DFT results

- orthorhombic H3GaNF3 [Aem2]: SevenNet-l3i5 (machine-learned potential) volume of the conventional unit cell (Z = 4) 304.2 Å³, volume per atom 9.505 Å³
- monoclinic WMo2S3Te3 [Cm]: rVV10 cell volume (18 atoms) 398.9 Å³
- HfZrTa2V4Ge4 [I4mm]: hybrid DFT (HSE06) volume of the unit cell 377.5 Å³, number of formula units Z 2
- rutile VO2 [P42/mnm]: DFT-PBE unit-cell volume 59.72 Å³, number of atoms in the cell 6